Simulation summary

[HSE06 with spin-orbit coupling] cubic ordered Hg0.25Cd0.75S [P-43m]: valley splitting of the valence edge in HSE06 = 0.000 meV, excess of the least direct gap over the band gap with spin-orbit coupling in HSE06 = 0.00 eV